First-principles data

Within r2SCAN+U, a (0 1 0)-oriented surface of BaCaCrF₇ (space group P2/c, No. 13) (terminated by a half layer of F over 2 F) is found to have an offset of occupied surface levels above the VB edge of 0.56 eV, an unoccupied surface-state position below the conduction band edge of 0.20 eV and a direction-averaged surface stress (tensile positive) of 0.5 N/m. Within r2SCAN+U, a (1 0 2̄)-oriented surface of Pb₂CrF₇ (space group P2₁/c, No. 14) (terminated by F over F, F and F) is found to have an offset of occupied surface levels above the VB edge of 0.15 eV and a direction-averaged surface stress (tensile positive) of 0.6 N/m. Within r2SCAN, a (1 1 0)-oriented surface of BaYF₅ (space group C2/c, No. 15) (terminated by F over Ba) is found to have an offset of occupied surface levels above the VB edge of 0.33 eV and a direction-averaged surface stress (tensile positive) of 0.8 N/m. The (001) surface of AlVO3 (space group P-1) (ending in V over 3 O) was studied in r2SCAN+U, where its offset of occupied surface levels above the VB edge equals 0.14 eV and its direction-averaged surface stress (tensile positive) equals -0.8 N/m. Within r2SCAN, a (101̄0)-oriented surface of La₃CoGaS₇ (space group P6₃, No. 173) (terminated by S over S and La) is found to have an offset of occupied surface levels above the VB edge of 0.13 eV, an unoccupied surface-state position below the conduction band edge of 0.13 eV and a direction-averaged surface stress (tensile positive) of 1.3 N/m. A (1 1 0)-oriented surface of YCrO₄F (space group C2/m, No. 12) (terminated by a half layer of O over a half layer of O and Cr) was studied in r2SCAN, where its offset of occupied surface levels above the VB edge equals 0.46 eV and its direction-averaged surface stress (tensile positive) equals 1.4 N/m. A (0 1 0)-oriented surface of Sr₂YGaTe₅ (space group Cmc2₁, No. 36) (terminated by a half layer of Te over Te) was studied in r2SCAN+rVV10, where its offset of occupied surface levels above the VB edge equals 0.73 eV and its direction-averaged surface stress (tensile positive) equals -0.2 N/m. A (1 0 1)-oriented surface of Ba₂GeS₄ (space group Pnma, No. 62) (terminated by 2 S over Ba, S and Ge) was studied in r2SCAN+rVV10, where its offset of occupied surface levels above the VB edge equals 0.48 eV and its direction-averaged surface stress (tensile positive) equals 0.3 N/m.